| formula | symmetry | system | functional | remark | result |
|---|---|---|---|---|---|
| KRuInH6 | P312 | - | r²SCAN | - | field gradient Vzz (H) 1.13 ×10²¹ V/m²; field gradient's asymmetry (H) 0.25; quadrupole coupling size (H) 0.078 MHz; highest NQR line (H) 0.063 MHz |
| C8H7KO2S | P21/c | missing S atom | r²SCAN+rVV10 with HSE06 band edges | - | transition level above valence band (+2/+1) 0.94 eV; transition level below conduction band (+2/+1) 3.37 eV; transition level above valence band (+1/0) 1.70 eV; transition level below conduction band (+1/0) 2.61 eV |
| Mg2Cu3Sb | P-3m1 | - | optPBE-vdW | - | density of states within about 0.2 eV of the Fermi level 0.290 states/eV per atom |
| LaOSe | I41/acd | - | r²SCAN | - | density 6.16 g/cm³; energy above competing phases 29 meV/atom; cohesive energy 5.94 eV/atom |
| Ag2Zn3F8 | C2/m | H interstitial defect, in the growth that favours it most | r²SCAN with HSE06 band edges | - | formation energy with Fermi level at valence band top (charge +1) -0.77 eV; formation energy with Fermi level at valence band top (charge 0) 2.46 eV; formation energy with Fermi level at valence band top (charge -1) 5.04 eV |
| YCu2Ge2 | I4/mmm | - | r²SCAN | - | rms displacement along one axis at 0 K (Y) 0.040 Å; rms displacement along one axis at 0 K (Cu) 0.047 Å; rms displacement along one axis at 0 K (Ge) 0.040 Å |
| OsSbSe | P21/c | substitutional F on the Se site | r²SCAN with HSE06 band edges | - | zero phonon line (electron capture at charge 0) 0.90 eV; relaxation energy (electron capture at charge 0) 0.24 eV; mean phonon energy (electron capture at charge 0) 22 meV; emission peak if radiative (electron capture at charge 0) 0.66 eV |
| MgGa2Te2Se2 | C2 | - | r²SCAN and r²SCAN+rVV10 | - | highest polar longitudinal frequency 299 cm-1 |
| MnOSe | Pnma | at 600 K | r²SCAN+rVV10 | - | lattice thermal conductivity 14 W/(m K); isotopically pure lattice thermal conductivity 14 W/(m K); lattice thermal conductivity in 100 nm grains 8.5 W/(m K); lattice thermal diffusivity 5.4 mm²/s; isochoric heat capacity 2.53 MJ/(m³ K); heat capacity weighted anharmonic linewidth percent of frequency 1.9 |
| HfPtGa2 | Cmcm | - | PBEsol | - | volume 16.3 Å³ per atom |
| CaZn3W4O16 | P2 | - | PBEsol | without LO-TO splitting | top optical phonon 887 cm⁻¹ |
| BaZn(BO3)F | P-6 | - | r²SCAN | - | shear modulus 32.1 GPa; Young's modulus 86.2 GPa; Poisson ratio 0.34; density 4.89 g/cm³; hydrostatic bulk modulus 91.4 GPa; universal anisotropy index 0.36 |
| CoSb2-type rhodium diphosphide | - | at 300 K | r²SCAN | - | median free path (heat carriers) 160 nm; median speed (heat carriers) 4.0 km/s; median lifetime (heat carriers) 35 ps |
| LaAuZn2In | I-4m2 | substitutional Mg on the In site, 1 in 5 | BEEF-vdW | doubtful: it includes the strain energy of another functional's geometry | substitution energy 0.06 eV |
| PdZr2Te4 | C2/m | - | r²SCAN | - | bulk modulus 57 GPa |
| Au4SnBi2Sb | I4/mmm | - | r²SCAN+rVV10 | - | reflectance (450 nm) 84 %; reflectance (550 nm) 81 %; reflectance (633 nm) 80 %; reflectance (650 nm) 81 % |